Q: What does r2SCAN meta-GGA give for CaAu3Bi in Cmcm?
A: The mean atomic volume is 23.4 Å³ per atom.